DFT results

| Crystal | Symmetry | Functional | Result |
|---|---|---|---|
| monoclinic CaYTiNbO6 | #9 | r²SCAN | total magnetic moment 2.0 μB/formula unit |
| hexagonal Sr7H12Br2 | #174 | r²SCAN | net magnetic moment 0.00 μB per formula unit |
| monoclinic Na2TiCrSe4 | #10 | PBEsol+SOC | magnetic moment 4.00 μB per formula unit |
| Sn8Nb7O24(PO4) | Cm | r2SCANh | magnetic moment 0.00 μB per formula unit |